1. Mg2YBa (space group P4/mmm): DFT-r2SCAN ħω_p (intraband, unscreened) 3.22 eV, lowest bare plasma energy over all polarisations 2.57 eV, lowest bulk plasmon energy 9.50 eV, −ε1/ε2 at 633 nm 0.25, solar absorptance at zero transmittance 43 %, daylight transmission at 10 nm thickness 35 %
2. MgRhB (space group P6222): DFT-r2SCAN ħω_p (intraband, unscreened) 2.06 eV, lowest bare plasma energy over all polarisations 1.74 eV, lowest bulk plasmon energy 19.00 eV, solar absorptance at zero transmittance 50 %, daylight transmission at 10 nm thickness 23 %, width of the hyperbolic region 0.00 eV
3. ZnPd5Ta (space group P4/mmm): DFT-r2SCAN ħω_p (intraband, unscreened) 3.91 eV, lowest bare plasma energy over all polarisations 3.14 eV, lowest bulk plasmon energy 9.61 eV, solar absorptance at zero transmittance 45 %, daylight transmission at 10 nm thickness 9 %, width of the hyperbolic region 0.00 eV
4. Ni7SnSb2 (space group I4/mmm): DFT-r2SCAN ħω_p (intraband, unscreened) 3.71 eV, lowest bare plasma energy over all polarisations 3.42 eV, lowest bulk plasmon energy 16.63 eV, −ε1/ε2 at 633 nm 0.69, solar absorptance at zero transmittance 36 %, daylight transmission at 10 nm thickness 33 %
5. CaPtAs2 (space group P2/m): DFT-r2SCAN ħω_p (intraband, unscreened) 2.66 eV, lowest bare plasma energy over all polarisations 1.89 eV, lowest bulk plasmon energy 13.76 eV, solar absorptance at zero transmittance 59 %, daylight transmission at 10 nm thickness 31 %, width of the hyperbolic region 0.00 eV
6. Zn2Rh3Nb (space group Cmmm): DFT-r2SCAN ħω_p (intraband, unscreened) 2.41 eV, lowest bare plasma energy over all polarisations 2.02 eV, lowest bulk plasmon energy 13.58 eV, solar absorptance at zero transmittance 46 %, daylight transmission at 10 nm thickness 19 %, width of the hyperbolic region 0.00 eV
7. ZnCu5P (space group P4/mmm): DFT-r2SCAN ħω_p (intraband, unscreened) 6.66 eV, lowest bare plasma energy over all polarisations 6.59 eV, lowest bulk plasmon energy 15.34 eV, −ε1/ε2 at 633 nm 0.94, solar absorptance at zero transmittance 32 %, daylight transmission at 10 nm thickness 40 %
8. La4NiIn (space group C2/c): DFT-r2SCAN ħω_p (intraband, unscreened) 2.16 eV, lowest bare plasma energy over all polarisations 2.05 eV, lowest bulk plasmon energy 11.22 eV, −ε1/ε2 at 633 nm 0.38, solar absorptance at zero transmittance 36 %, daylight transmission at 10 nm thickness 25 %
9. YMgRh (space group Pnma): DFT-r2SCAN ħω_p (intraband, unscreened) 3.78 eV, lowest bare plasma energy over all polarisations 3.44 eV, lowest bulk plasmon energy 12.22 eV, −ε1/ε2 at 633 nm 0.12, solar absorptance at zero transmittance 40 %, daylight transmission at 10 nm thickness 23 %
10. Ag5Ga2Al2 (space group C2/m): DFT-r2SCAN ħω_p (intraband, unscreened) 6.36 eV, lowest bare plasma energy over all polarisations 5.69 eV, lowest bulk plasmon energy 11.25 eV, −ε1/ε2 at 633 nm 0.87, solar absorptance at zero transmittance 22 %, daylight transmission at 10 nm thickness 17 %
11. BaMg2ZnIn (space group I4mm): DFT-r2SCAN ħω_p (intraband, unscreened) 4.25 eV, lowest bare plasma energy over all polarisations 3.90 eV, lowest bulk plasmon energy 10.11 eV, −ε1/ε2 at 633 nm 0.44, solar absorptance at zero transmittance 38 %, daylight transmission at 10 nm thickness 29 %
12. Ga2Ag3La3 (space group Cmcm): DFT-r2SCAN ħω_p (intraband, unscreened) 2.46 eV, lowest bare plasma energy over all polarisations 2.18 eV, lowest bulk plasmon energy 11.63 eV, −ε1/ε2 at 633 nm 0.32, solar absorptance at zero transmittance 40 %, daylight transmission at 10 nm thickness 31 %
13. Ti3PdO (space group I4/mcm): DFT-r2SCAN ħω_p (intraband, unscreened) 2.92 eV, lowest bare plasma energy over all polarisations 2.54 eV, lowest bulk plasmon energy 8.68 eV, −ε1/ε2 at 633 nm 0.02, solar absorptance at zero transmittance 43 %, daylight transmission at 10 nm thickness 25 %
14. Au2Mg4Ba (space group P42/mnm): DFT-r2SCAN ħω_p (intraband, unscreened) 4.14 eV, lowest bare plasma energy over all polarisations 3.57 eV, lowest bulk plasmon energy 9.06 eV, −ε1/ε2 at 633 nm 0.79, solar absorptance at zero transmittance 29 %, daylight transmission at 10 nm thickness 25 %
15. Al3ZnMg3Ge2 (space group P-62m): DFT-r2SCAN ħω_p (intraband, unscreened) 4.28 eV, lowest bulk plasmon energy 14.88 eV, solar absorptance at zero transmittance 36 %, daylight transmission at 10 nm thickness 9 %, width of the hyperbolic region 0.00 eV, mean imaginary part of the interband dielectric function from 800 to 2500 nm 31
16. La3Rh2(CN)2N (space group I4/mmm): DFT-r2SCAN ħω_p (intraband, unscreened) 3.73 eV, lowest bare plasma energy over all polarisations 2.91 eV, lowest bulk plasmon energy 13.39 eV, interband absorption edge 0.34 eV, solar absorptance at zero transmittance 61 %, daylight transmission at 10 nm thickness 46 %
17. Zn9Ag2Y3 (space group Immm): DFT-r2SCAN ħω_p (intraband, unscreened) 3.99 eV, lowest bare plasma energy over all polarisations 3.35 eV, lowest bulk plasmon energy 13.04 eV, −ε1/ε2 at 633 nm 0.55, solar absorptance at zero transmittance 34 %, daylight transmission at 10 nm thickness 27 %
18. In2MgY3 (space group P4/mmm): DFT-r2SCAN ħω_p (intraband, unscreened) 2.87 eV, lowest bare plasma energy over all polarisations 2.04 eV, lowest bulk plasmon energy 12.24 eV, −ε1/ε2 at 633 nm 0.22, solar absorptance at zero transmittance 42 %, daylight transmission at 10 nm thickness 22 %
19. PdSc2 (space group Pnma): DFT-r2SCAN ħω_p (intraband, unscreened) 2.28 eV, lowest bare plasma energy over all polarisations 1.65 eV, lowest bulk plasmon energy 12.60 eV, −ε1/ε2 at 633 nm 0.16, solar absorptance at zero transmittance 47 %, daylight transmission at 10 nm thickness 35 %
20. AlMg3Sc4 (space group R-3m): DFT-r2SCAN ħω_p (intraband, unscreened) 3.08 eV, lowest bare plasma energy over all polarisations 2.91 eV, lowest bulk plasmon energy 12.57 eV, −ε1/ε2 at 633 nm 0.21, solar absorptance at zero transmittance 43 %, daylight transmission at 10 nm thickness 26 %
21. Sc3Cu2Zn3 (space group P-62m): DFT-r2SCAN ħω_p (intraband, unscreened) 4.26 eV, lowest bare plasma energy over all polarisations 2.88 eV, lowest bulk plasmon energy 13.29 eV, −ε1/ε2 at 633 nm 0.38, solar absorptance at zero transmittance 36 %, daylight transmission at 10 nm thickness 28 %
22. Co2Pd2Pt (space group Immm): DFT-r2SCAN ħω_p (intraband, unscreened) 5.77 eV, lowest bare plasma energy over all polarisations 5.03 eV, −ε1/ε2 at 633 nm 0.51, solar absorptance at zero transmittance 31 %, daylight transmission at 10 nm thickness 19 %, width of the hyperbolic region 0.00 eV
23. Al3CoZr2 (space group P63/mmc): DFT-r2SCAN ħω_p (intraband, unscreened) 2.76 eV, lowest bare plasma energy over all polarisations 2.59 eV, lowest bulk plasmon energy 17.20 eV, solar absorptance at zero transmittance 44 %, daylight transmission at 10 nm thickness 21 %, width of the hyperbolic region 0.00 eV
24. AgTa4Se6S2 (space group C2/m): r2SCAN+rVV10 ħω_p (intraband, unscreened) 2.04 eV, lowest bare plasma energy over all polarisations 0.58 eV, lowest bulk plasmon energy 1.10 eV, optical transparency window width ΔE above the plasmon 0.00 eV, solar absorptance at zero transmittance 69 %, daylight transmission at 10 nm thickness 55 %